Calculated properties

In3Al5N8 (P3m1) by PET-OMat-S (machine-learned potential) => volume of the unit cell 201.1 Å³, number of formula units Z 1
t-LaVO4 by r2SCAN+U => unit cell volume (Z = 4) 365.0 Å³
Cd5HgS5Te (#156) by HSE => unit cell volume (Z = 1) 325.2 Å³, volume per atom 27.10 Å³
Sc2RuCd2 (#139) by PET-OMat-S (machine-learned potential) => unit cell volume (10 atoms) 201.7 Å³
Co3Pt (#139) by MACE-MPA-0 (machine-learned potential) => unit cell volume 196.3 Å³, number of formula units Z 4, volume per atom 12.27 Å³
Al4C2TeSe (#160) by PET-OMAD-S (machine-learned potential) => volume of the unit cell (hexagonal axes, 48 atoms) 853.8 Å³, volume per atom 17.79 Å³
Sn3SeTe2 (C2/m) by r2SCAN+SOC => cell volume (12 atoms) 366.5 Å³, volume per atom 30.54 Å³
Au3Ag (#12) by MACE-MPA-0 (machine-learned potential) => cell volume V 144.2 Å³, number of atoms in the cell 8
KCaAs (P4/nmm) by PET-MAD-S 1.6 (machine-learned potential) => unit cell volume (6 atoms) 199.6 Å³, volume per atom 33.27 Å³
FePd6Zn5 (#12) by GGA-PBEsol => unit cell volume 328.0 Å³, number of formula units Z 2
CdAl3Sb5 (Pna21) by r2SCAN+rVV10 => unit cell volume 1124 Å³, number of atoms in the cell 36
K2TlVTe4 (I-42m) by r2SCAN+rVV10 => unit cell volume 565.1 Å³, number of atoms in the cell 16